Simulation summary

According to DFT-r2SCAN, tetragonal TiNbPd<sub>2</sub> [P4/mmm] has an unscreened free-electron (Drude) plasma energy of 6.03 eV, a minimum unscreened plasma energy over polarizations of 5.67 eV, a first (lowest) plasmon energy of 8.65 eV, a localized surface plasmon resonance quality factor −ε<sub>1</sub>/ε<sub>2</sub> at 633 nm of 0.69, a solar absorptance of an opaque sample of 33 % and a daylight transmission at 10 nm thickness of 29 %. At the DFT-r2SCAN level, rhombohedral Al<sub>2</sub>Cr<sub>3</sub>O<sub>12</sub> [R-3] shows an elastic shear modulus of 33 GPa and a Young modulus of 74 GPa. According to DFT-r2SCAN, Zr8Co2N [C2/m] has an elastic stiffness C11 of 185 GPa, an elastic stiffness C12 of 60.6 GPa, an elastic stiffness C13 of 77.4 GPa, an elastic stiffness C22 of 218 GPa, an elastic stiffness C23 of 87.7 GPa and an elastic stiffness C33 of 173 GPa. According to r²SCAN shifted to the HSE06 gap, PbAlAtO6 [P312] has a refractive index n (λ → ∞) of 2.27, an electronic dielectric constant of 5.14, a real part of the complex refractive index at 589 nm of 2.61, a double refraction at long wavelengths of 0.018, a Δn at 589 nm of 0.282 and a direct-transition absorption onset at α = 1 × 10⁴ cm⁻¹ of 1.60 eV. At the DFT-r2SCAN level, ZrTi3Ge2 [I4mm] shows a formation enthalpy of -0.7 eV/atom. At the r²SCAN with HSE06 band edges level, a La dopant on a Ca site (La<sub>Ca</sub>) in cubic CaIn<sub>2</sub>O<sub>4</sub> [Fd-3m] (growth conditions most conducive to defect formation) (remark: further charges may be stable) shows a charge-state +1 formation energy (E<sub>F</sub> at the VB maximum) of -2.66 eV and a charge-state 0 formation energy (E<sub>F</sub> at the VB maximum) of 0.85 eV. At the r²SCAN+U level, Rb2KPuCl6 [P21/c] shows an E_above_hull of 15 meV per atom and a ρ<sub>calc</sub> of 3.26 g/cc. According to r²SCAN+rVV10, rhombohedral KPaAs<sub>2</sub> [R-3m] (300 K) has a median v<sub>g</sub> (heat carriers, highest-κ direction) of 1.5 km/s and a median heat-carrier lifetime in the most thermally conductive direction of 21 ps. At the DFT-r2SCAN level, Mn7Si3O14 [P21] shows a net magnetic moment μ of 0.0 Bohr magnetons per atom. At the DFT-r2SCAN level, cubic TlCu<sub>6</sub>O<sub>8</sub>I [Fm-3m] shows a closest Cu–O contact distance of 1.92 Å, a closest Tl–O contact distance of 2.32 Å and a closest Cu–I contact distance of 3.26 Å. At the DFT-r2SCAN level, monoclinic LiErO<sub>2</sub> [P2<sub>1</sub>/c] shows a B/G ratio of 2.16, a longitudinal sound velocity v<sub>L</sub> of 5.26 km/s, a transverse sound velocity of 2.82 km/s, an average elastic wave velocity v<sub>m</sub> of 3.15 km/s, a Debye temperature of 404 K and a minimum lattice thermal conductivity of 1.1 W m-1 K-1. At the r²SCAN+D3(BJ) level, ZrSnS2Se2 [P3m1] (+2.4% biaxial strain in the (0001) plane) shows an atomic volume of 25 Å^3/atom.